compound & space group & case & functional & remark & E$_{form}$ (E$_{F}$ at midgap) [eV] \\
\hline
BaYCuTe3 & Cmcm & Cu vacancy, in the growth that favours it most & r²SCAN+rVV10 with HSE06 band edges & - & 0.00 \\
Sr$_{2}$Si$_{2}$Se$_{5}$ & P2$_{1}$/c & missing Si atom (VSi), 4e site, x = 0.49, y = 0.02, z = 0.69, in the growth limit that most favours the defect & r²SCAN+rVV10 with HSE06 band edges & further charges may be stable & 2.02 \\
aragonite (calcium carbonate) & - & Cl atom occupying an O lattice site (ClO), 4c site (0.1, 0.25, 0.58), most favorable growth conditions for this defect & r²SCAN with HSE06 band edges & - & 2.97 \\
BaP3 & C2/m & N on P's site, site 8j at 0.08 0.27 0.71, in the growth that favours it most & r²SCAN+rVV10 with HSE06 band edges & - & 1.35 \\
La$_{5}$Li$_{5}$Si$_{4}$N$_{12}$ & P-4b2 & La-on-Li antisite (LaLi), most favourable growth environment for this defect, position 8i, (x, y, z) = (0.12, 0.29, 0.14) & r²SCAN with HSE06 band edges & further charges may be stable & 0.34 \\
La$_{10}$Se$_{19}$ & P4$_{2}$/n & missing Se atom (VSe), 8g site at (0.07, 0.61, 0.75), under growth conditions most favorable to the defect & r²SCAN+rVV10 with HSE06 band edges & further charges may be stable & 0.68 \\
Al$_{5}$As$_{3}$S$_{3}$ & Pmm2 & S-on-Al antisite (SAl), 1a position (0, 0, 0), optimal growth conditions for forming this defect & r²SCAN with HSE06 band edges & - & 3.63 \\
In$_{2}$SrSe$_{4}$ & Fddd & In-on-Sr antisite (InSr), at (0.12, 0.37, 0.12), Wyckoff 16f, defect E$_{form}$ minimized over allowed chemical potentials & r²SCAN+rVV10 with HSE06 band edges & further charges may be stable & 1.09 \\
Cu$_{4}$Bi$_{4}$S$_{9}$ & Pnma & As atom occupying a S lattice site (AsS), 4c site (0.19, 0.25, 0.25), most favorable growth conditions for this defect & r²SCAN with HSE06 band edges & - & 0.79 \\
chalcopyrite copper aluminum diselenide & - & F atom occupying a Se lattice site (FSe), under the most favorable growth conditions for the defect & r²SCAN with HSE06 band edges & - & 2.21 \\
Cu$_{2}$CaS$_{2}$ & P-3m1 & Cu-on-Ca antisite (CuCa), under the most favorable growth conditions for the defect & r²SCAN with HSE06 band edges & - & -0.03 \\
bixbyite indium(III) oxide & - & Zr atom occupying an In lattice site (ZrIn), 24d site (0.28, 0, 0.25), growth conditions most favorable to the defect & r²SCAN with HSE06 band edges & further charges may be stable; Its formation energy is below zero at every Fermi level, so either the crystal takes up this defect in bulk, or a competing phase that would limit it isn't listed & -1.52 \\
AlInN$_{2}$ & Pna2$_{1}$ & missing In atom (VIn), chemical potential limit: equilibrium with host decomposition phases & r²SCAN with HSE06 band edges & - & 6.09 \\
PtAgO$_{2}$ & P2/m & C atom occupying an O lattice site (CO), Wyckoff position 2n (0.41, 0.5, 0.77), in equilibrium with the host's decomposition products & r²SCAN with HSE06 band edges & further charges may be stable & 4.07 \\
ScAl3N4 & Cm & Sc vacancy, in the growth that favours it most & r²SCAN with HSE06 band edges & further charges may be stable & 5.66 \\
ZrPtBa$_{2}$O$_{6}$ & Fm-3m & N atom occupying an O lattice site (NO), under the most favorable growth conditions for the defect & r²SCAN with HSE06 band edges & - & 3.90 \\
ICl$_{3}$ (iodine trichloride) & P2$_{1}$/c & interstitial H atom (H$_{\mathrm{i}}$), chemical potential limit: equilibrium with host decomposition phases & r²SCAN+rVV10 with HSE06 band edges & - & 1.03 \\
ZnMgSe$_{2}$ & P3m1 & Al atom occupying a Zn lattice site (AlZn), under the most favorable growth conditions for the defect & r²SCAN+rVV10 with HSE06 band edges & - & -0.42 \\
GeTe$_{2}$O$_{6}$ & P2$_{1}$/c & Ge self-interstitial (Ge$_{\mathrm{i}}$), under the most favorable growth conditions for the defect & r²SCAN with HSE06 band edges & further charges may be stable & 4.10 \\
AgVO$_{3}$·H$_{2}$O & Pnma & N atom occupying an O lattice site (N$_{\mathrm{O}}$), 4c site (0.12, 0.25, 0.95), most favorable growth conditions for this defect & r²SCAN+rVV10 with HSE06 band edges & - & 3.43 \\
Sn$_{3}$O$_{4}$ (tritin tetroxide) & P4$_{2}$/mbc & missing O atom (VO), 8g site at (0.33, 0.83, 0.25), under growth conditions most favorable to the defect & r²SCAN with HSE06 band edges & - & 1.37 \\
κ-aluminum oxide & - & Cl atom occupying an O lattice site (ClO), 4a position (0.02, 0.17, 0.14), optimal growth conditions for forming this defect & r²SCAN with HSE06 band edges & - & 1.64 \\
W$_{2}$O$_{11}$P$_{2}$ & Pnma & F atom occupying an O lattice site (FO), 4c site (0.49, 0.25, 0.11), most favorable growth conditions for this defect & r²SCAN with HSE06 band edges & further charges may be stable & -1.13 \\
Sr4RhTaO8 & Cmmm & Rh on Ta's site, in the growth that favours it most & r²SCAN with HSE06 band edges & - & -0.78 \\